Simulation summary

Ni2Si2Zr (space group I4/mmm) | PBEsol | unit cell volume 134.1 Å³ | number of formula units Z 2
BiGa3O6 (space group Pbca) | r2SCAN+rVV10 | unit cell volume (80 atoms) 950.4 Å³
AgLiNb2O6 (space group R32) | PET-OMat-S (machine-learned potential) | unit cell volume (hexagonal axes, Z = 3) 357.5 Å³ | volume per atom 11.92 Å³
niobium digermanide (NbGe2) (space group P6222) | r²SCAN | unit cell volume 145.6 Å³ | number of atoms in the cell 9
CHfN2Ta2 (space group P3m1) | PBEsol | unit cell volume (6 atoms) 65.82 Å³ | volume per atom 10.97 Å³
BaPd2Sb (space group Pnma) | r²SCAN | unit cell volume (Z = 4) 387.7 Å³ | volume per atom 24.23 Å³
Cd3Ni4Ti (space group I4/mmm) | PBEsol | unit cell volume 224.6 Å³ | number of formula units Z 2
In3NP2 (space group P3m1) | MACE-MPA-0 (machine-learned potential) | unit cell volume (6 atoms) 136.8 Å³
Mo3O12W (space group P1) | PET-OMat-S (machine-learned potential) | unit cell volume 224.2 Å³ | number of atoms in the cell 16
Ge2PtRhZn4 (space group P-6m2) | r²SCAN | unit cell volume (Z = 1) 124.0 Å³ | volume per atom 15.50 Å³
AsCsSr (space group P4/nmm) | PBEsol | unit cell volume (6 atoms) 239.8 Å³ | volume per atom 39.97 Å³
AlAsInSb (space group P3m1) | PBEsol | unit cell volume 114.3 Å³ | number of formula units Z 1 | volume per atom 28.59 Å³